Simulation summary

NaSbO2 (C2/c, monoclinic)
functional: MACE-MPA-0 (machine-learned potential)
conventional cell volume: 257.2 Å³
number of atoms in the cell: 16

Er-Pt compound Er3Pt4 (R-3, rhombohedral)
functional: DFT (r2SCAN)
conventional cell volume (hexagonal axes): 829.1 Å³
number of formula units Z: 6
volume per atom: 19.74 Å³

Ti-Ta-Pt-Al compound TiTaPtAl5 (Pmm2, orthorhombic)
functional: PET-OMat-S (machine-learned potential)
conventional cell volume (8 atoms): 126.6 Å³

Ba2BN2Br (R-3m, rhombohedral)
functional: DFT (PBEsol)
conventional cell volume (hexagonal axes, Z = 3): 442.7 Å³

ZrGeSi2O8 (P3m1, trigonal)
functional: DFT (PBEsol)
conventional cell volume (12 atoms): 249.6 Å³
volume per atom: 20.80 Å³

Ti-W-Co-Cu compound TiWCoCu (Pmmm, orthorhombic)
functional: hybrid DFT (HSE06)
conventional cell volume (Z = 1): 52.55 Å³

strontium yttrium fluoride SrY2F8 (P4/mmm, tetragonal)
functional: SevenNet-l3i5 (machine-learned potential)
conventional cell volume: 175.7 Å³
number of atoms in the cell: 11
volume per atom: 15.98 Å³

Hf2TaW6 (C2/m)
functional: PET-OMat-S (machine-learned potential)
conventional cell volume (Z = 2): 311.4 Å³

Mg2Si2P3Sb (C2)
functional: SevenNet-l3i5 (machine-learned potential)
conventional cell volume: 372.9 Å³
number of formula units Z: 2

Na3HTe (P6_3/mmc, hexagonal)
functional: DFT (r2SCAN)
conventional cell volume (10 atoms): 212.0 Å³
volume per atom: 21.20 Å³

SrPdGe3 (I4mm)
functional: DFT (PBEsol)
conventional cell volume (Z = 2): 202.2 Å³

TlNaF2 (R-3m)
functional: r2SCAN+D3(BJ)
conventional cell volume (hexagonal axes, 12 atoms): 191.5 Å³

Ag-In-Sn compound Ag2In2Sn (P4/mbm, tetragonal)
functional: PET-MAD-S 1.6 (machine-learned potential)
remark: doubtful: it relaxed to a cell whose proportions differ from the given one's by over 8%
conventional cell volume: 220.2 Å³
number of formula units Z: 2

KCaGaNF (P4/nmm, tetragonal)
functional: DFT (r2SCAN)
conventional cell volume (10 atoms): 168.0 Å³

WMoAl2 (P4mm)
functional: DFT (r2SCAN)
conventional cell volume: 61.13 Å³
number of formula units Z: 1

Zr-Rh-Pd-Ag compound ZrRhPdAg (Pmmm, orthorhombic)
functional: DFT (PBEsol)
conventional cell volume: 63.55 Å³
number of atoms in the cell: 4
volume per atom: 15.89 Å³